DFT results

Ir2Sc3Y (Pmc21) was studied in DFT (r2SCAN), where its cell volume V (Z = 2) equals 251.4 Å³.
Within r²SCAN-L, MoTiSi4C6 (Pmm2) is found to have a unit cell volume of 134.7 Å³, a number of formula units Z of 1 and a volume per atom of 11.23 Å³.
Within MACE-MPA-0 (machine-learned potential), HfTi2SiO8 (Cmm2) is found to have a unit cell volume of 250.0 Å³ and a number of formula units Z of 2.
W5Ta3 (Cmmm) was studied in AM05, where its unit-cell volume equals 257.7 Å³, its number of atoms in the cell equals 16 and its volume per atom equals 16.11 Å³.